Computed values

PdAuCu2Sn2 (I4mm) by PET-OMAD-S (machine-learned potential) → unit cell volume (Z = 2) 203.6 Å³
TaO2 (tantalum(IV) oxide) (R-3m) by BEEF-vdW (remark: doubtful: it relaxed to a cell whose proportions differ from the given one's by over 8%) → unit-cell volume (hexagonal axes, 18 atoms) 243.5 Å³, volume per atom 13.53 Å³
Hg3Au2S4 (P-1) by r2SCAN+rVV10 → cell volume V (Z = 2) 466.2 Å³, volume per atom 25.90 Å³
LiSrVO4 (lithium strontium vanadate) (C2/m) by DFT (r2SCAN) → conventional cell volume (28 atoms) 360.4 Å³
WMoAg4O8 (F-43m) by DFT (r2SCAN) → unit cell volume 810.8 Å³, number of formula units Z 4
zinc-blende SiGe (F-43m) by DFT-PBEsol → unit cell volume (8 atoms) 169.9 Å³, volume per atom 21.24 Å³
LiGe (I41/amd) by DFT (r2SCAN) → unit-cell volume 376.6 Å³, number of atoms in the cell 24, volume per atom 15.69 Å³
Cd3HgSe4 (P-43m) by GAM → unit cell volume 254.5 Å³, number of formula units Z 1
NiYB2 (Amm2) by hybrid DFT (HSE06) → volume of the conventional unit cell (Z = 2) 108.6 Å³, volume per atom 13.57 Å³
NiRuGe2 (P4/mmm) by WC → volume of the conventional unit cell 53.00 Å³, number of formula units Z 1
Cu2CaSi (P6_3/mmc) by DFT (r2SCAN) → unit cell volume 141.9 Å³, number of atoms in the cell 8
Zr2PbCaO6 (Imm2) by DFT (LDA) → unit-cell volume 263.2 Å³, number of formula units Z 2, volume per atom 13.16 Å³
MnNi5Ga6 (Immm) by hybrid DFT (HSE06) (remark: not the ground state; doubtful: it relaxed to a cell whose proportions differ from the given one's by over 8%) → unit cell volume 302.1 Å³, number of formula units Z 2
LiCd2AlSe4 (I-4) by DFT (r2SCAN) → unit cell volume 411.2 Å³, number of atoms in the cell 16
K2NHS2O6 (dipotassium imidodisulfonate) (C2/c) by DFT (r2SCAN) → volume of the conventional unit cell (48 atoms) 667.2 Å³
NbVO4 (I-4m2) by MACE-MPA-0 (machine-learned potential) → unit-cell volume (12 atoms) 154.8 Å³
Cr3Mg2N5 (P6_3/mmc) by DFT (r2SCAN) → unit cell volume (20 atoms) 178.4 Å³
Cr2Ti2C3 (C2/m) by DFT-PBEsol → unit cell volume (14 atoms) 142.4 Å³
Zr3HfBa4O12 (Im-3m) by MACE-MPA-0 (machine-learned potential) → unit cell volume 611.3 Å³, number of formula units Z 2
Os2GdCP (Cmcm) by DFT (r2SCAN) → unit cell volume (20 atoms) 298.4 Å³
LaLuAl2O6 (R32) by PET-MAD-S 1.6 (machine-learned potential) → unit cell volume (hexagonal axes) 312.4 Å³, number of formula units Z 3, volume per atom 10.41 Å³
AcLi3AsP (C2/m) by hybrid DFT (HSE06) → unit cell volume (Z = 4) 469.9 Å³
Zn2SeTe (R-3m) by hybrid DFT (HSE06) → volume of the conventional unit cell (hexagonal axes) 509.7 Å³, number of atoms in the cell 24, volume per atom 21.24 Å³
Co5FeMn6 (Immm) by PET-OMat-S (machine-learned potential) → volume of the conventional unit cell 275.8 Å³, number of atoms in the cell 24